First-principles data

SbO(PO4) (space group C2/c) by DFT-r2SCAN => αe 2.13, binding energy of the electron polaron 162 meV, electron polaron effective mass 0.96 mₑ, average longitudinal optical (LO) phonon energy 74 meV
LaMg2 (space group P63/mmc, no. 194), (0001)-oriented surface, top layer half a plane of Mg, then La by DFT-r2SCAN => work function φ 2.83 eV
silver metaborate (space group I-42d, no. 122) by HSE12s => calculated minimum direct band gap 3.708 eV
BaAu3Ga2 (space group P6/mmm), on the lattice of BaPd3Ga2 by DFT-r2SCAN => ρλ product along [001] 8.756 10⁻¹⁶ Ω m²
CHf2Sb (space group R-3m, no. 166), Ge dopant on a Sb site (Ge_Sb), 1/7 substitution by DFT-r2SCAN => ΔE_sub 0.00 eV
O12Sr4TiZr3 (space group P-1, no. 2), (001)-oriented surface, against: InP by r2SCAN+rVV10 (remark: from the mean of two faces 1.9 eV apart; about 1.5 eV more on a face of like energy) => semilocal ionisation potential IP = E_vac − EV 5.16 eV, surface semilocal EA 2.02 eV
MnO8P2Zn2 (space group P21/c, no. 14) by r2SCAN+U => average on-site force constant of Zn 177 N/m, average on-site force constant of Mn 135 N/m, average on-site force constant of P 1003 N/m, average on-site force constant of O 342 N/m
V2B3 on Ge(111) by r2SCAN with HSE06 band edges (remark: this method failed its lab check) => φBn 0.74 eV, φBp -0.09 eV
GaSb3Ti2 (space group P-4m2, no. 115), 121Sb Mössbauer parameters by DFT-r2SCAN => mean IS (vs. InSb) 0.33 mm/s
MgGa2SiAs4 (space group I-42m), (103) surface by DFT-r2SCAN => surface energy σ 0.80 J/m^2
KGeBrF2 (space group P21/m) by r2SCAN+rVV10 => E above hull 69 meV atom⁻¹, E_coh 3.80 eV atom⁻¹, ρ 3.28 g/cm3
HfS3V (space group C2/m, no. 12), (001)-oriented surface, slab: large by BEEF-vdW, on RPBE's structures => energy of adsorption Ead of hydrogen at the BEEF-vdW level 0.06 eV, energy of adsorption Ead of nitrogen at the BEEF-vdW level -0.06 eV, BEEF-vdW adsorption energy of H relative to that of N 0.12 eV
MoNb2ReTe8 (space group P3m1, no. 156) by DFT (LDA) (remark: doubtful: it includes the strain energy of another functional's geometry) => E_form -0.23 eV atom⁻¹
AsCuSe (space group Pbcn, no. 60) by DFT-HSE06 => calculated min. direct gap 0.63 eV
Ba3SiO (space group Imma) by r2SCAN + spin-orbit coupling (remark: The undoped crystal's own electrons and holes change the coefficient by 10 μV/K or more up to 10¹⁸ per cm³ at 300 K, up to 10¹⁹ at 600 K and up to 10²⁰ at 900 K, and the second set's often at heavier doping and lower temperature too. Those values hang on the gap, and on giving electrons and holes the same relaxation time. r2SCAN usually makes a gap too narrow. HSE06 gives these bands a gap of 0.34 eV) => ratio of a-axis electrical conductivity to relaxation time at 300 K without doping 0.015 ×10¹⁸ per Ω m s, ratio of a-axis electrical conductivity to relaxation time at 600 K without doping 0.42 ×10¹⁸ per Ω m s, ratio of a-axis electrical conductivity to relaxation time at 900 K without doping 1.8 ×10¹⁸ per Ω m s, σb/τ (undoped, 300 K) 0.019 ×10¹⁸ per Ω m s, σb/τ (undoped, 600 K) 0.40 ×10¹⁸ per Ω m s, σb/τ (undoped, 900 K) 1.6 ×10¹⁸ per Ω m s
CaZn2Ge2 (space group I4/mmm) by DFT-r2SCAN => avg. Bader vol. (Ca) 14.6 Å³, avg. Bader vol. (Zn) 16.3 Å³, avg. Bader vol. (Ge) 24.4 Å³
PdTaTe5 (space group Cmcm, no. 63) by r2SCAN+rVV10 => shear modulus G 17.5 GPa, Young's modulus (Y) 44.9 GPa, ν 0.28, ρ 7.81 g/cm3, bulk modulus B 28.6 GPa, universal elastic anisotropy index 6.2
Be2Fe10Sc5Y (space group Imm2, no. 44) by DFT-r2SCAN (remark: the magnetic order is undecided) => total magnetic moment per atom 0.92 Bohr magnetons per atom
Fe5Ga (space group Cmmm, no. 65), (010)-oriented surface by RPBE => DFT (RPBE) adsorption energy for O* -0.72 eV, DFT (RPBE) adsorption energy for C* 1.13 eV, difference in energy of adsorption (C minus O) at the GGA-RPBE level 1.841 eV
Cu2GeS3 (space group Imm2), P substituting for S (next to 3 Cu and 1 Ge), 1 in 15 by DFT-HSE06 => ΔE_sub 1.56 eV
TaZn3Zr4 (space group P4/mmm, no. 123) by DFT-r2SCAN => plasma energy 3.28 eV, Fermi-surface rms average of vF 3.43 ×10⁵ m/s, λ × ρ0 16.9 ×10⁻¹⁶ Ω m², smallest principal plasma frequency 1.67 eV, max. plasma freq. 3.83 eV, resistivity–mean free path product along the best axis 12.7 ×10⁻¹⁶ Ω m²
LuO7ScSi2 (space group C2, no. 5) by vdW-DF-C09 (remark: doubtful: it includes the strain energy of another functional's geometry) => E_form -3.34 eV atom⁻¹
a-Si0.81Ba0.19O0.3N1.01 by r2SCAN+rVV10 (remark: a learned potential made the glass) => Cahill-Pohl minimum thermal conductivity at 300 K 1.2 W/mK, high-temperature k_min from the Cahill model 1.4 W/mK, vL 6.75 km s⁻¹, vT 3.78 km s⁻¹
MoPd7 (space group I4/mmm, no. 139) by DFT-r2SCAN => bulk elastic modulus 199 GPa